Calculated properties

formula  space group  theory  remark  result
EuNi2Sb2  I4/mmm  r2SCAN+rVV10  -  magnetic moment 0.00 μB per formula unit
Mn2CoGe  F-43m  HISS  doubtful: the run may have ended in a false, metastable or unconverged electronic or spin state  net magnetic moment 9.09 μB per formula unit
Co2Si  Fm-3m  TM  -  net moment 0.33 μB/formula unit
Li2SnH6  P42/mnm  r²SCAN  -  magnetic moment per formula unit 0.00 μB
LuHf5CoTe2  Amm2  r2SCAN+rVV10  -  total spin moment 0.00 μB/formula unit
La2NiVO6  P21/c  r2SCAN+U  -  total spin moment 0.00 μB per formula unit
Sr2C2S  Cmme  r²SCAN  -  magnetic moment per formula unit 0.00 μB
Pd4SbTe7  P3m1  vdW-DF-cx  -  total spin moment 0.00 μB per formula unit